Computed values

crystal & space group & functional & result \\
\hline
HfRuIrGa & F-43m & DFT-PBEsol & cell volume 240.8 Å³; number of formula units Z 4 \\
Y2Sc3Ru2 & C2/m & DFT (r2SCAN) & cell volume 317.2 Å³; number of formula units Z 2 \\
TaCoRh2 & P4/mmm & DFT (r2SCAN) & cell volume 54.56 Å³; number of atoms in the cell 4 \\
MgInCl3 & Pm-3m & SevenNet-0 (machine-learned potential) & cell volume 125.4 Å³; number of formula units Z 1; volume per atom 25.08 Å³ \\
SnGeSi5C & I-4 & hybrid DFT (HSE06) & cell volume (Z = 2) 295.9 Å³; volume per atom 18.50 Å³ \\
BiCO2I3 & P4/mmm & r2SCAN+D4 & cell volume (7 atoms) 230.3 Å³ \\
Cs3KAg2Bi2 & Pm & DFT-PBE & cell volume 351.7 Å³; number of formula units Z 1 \\
RuPdSi2 & P2_1 & DFT (r2SCAN) & cell volume 106.0 Å³; number of atoms in the cell 8 \\
CdInAsS & R3m & PET-MAD-S 1.6 (machine-learned potential) & cell volume (hexagonal axes, Z = 3) 324.0 Å³ \\
Ca3ZnF8 & Cmmm & DFT-PBE & cell volume 315.8 Å³; number of atoms in the cell 24 \\
ordered Mg0.5Hg0.5 & Pm-3m & DFT-PBE & cell volume (2 atoms) 42.94 Å³; volume per atom 21.47 Å³ \\
delafossite CuAlO2 & R-3m & r2SCAN+U & cell volume (hexagonal axes, 12 atoms) 119.2 Å³ \\
CdZnO2 & P3m1 & rSCAN & cell volume 56.02 Å³; number of formula units Z 1 \\
RhIr3O8 & Cmmm & DFT-PBEsol & cell volume 252.6 Å³; number of formula units Z 2 \\
Ca5TeSe3S & R3m & HSE06+D3 & cell volume (hexagonal axes, 30 atoms) 758.7 Å³; volume per atom 25.29 Å³ \\
ZnCd4S2Se3 & R3m & DFT (r2SCAN) & cell volume (hexagonal axes, 30 atoms) 786.1 Å³ \\